First-principles data

B3 beryllium sulfide was studied in MACE-MPA-0 (machine-learned potential), where its unit cell volume (Z = 4) equals 114.8 Å³.